Simulation summary

Compound, Functional, Electron DOS effective mass [m0], Conduction-band effective DOS at room temperature [cm⁻³], Energy of the next conduction band above the lowest one [eV], Valence-band hole effective mass [m0], Hole DOS mass m_dh [m0], N_v at room temperature [cm⁻³]
nalipoite (NaLi2PO4), r2SCAN, 0.57, 1.1e+19, 1.00, 5.8, 9.4, 7.2e+20